Compound, Space group, Theory, Volume of the unit cell [Å³], Number of formula units Z
Ce3Ge2Si, "Cmcm, No. 63", r2SCAN meta-GGA, 607.9, 4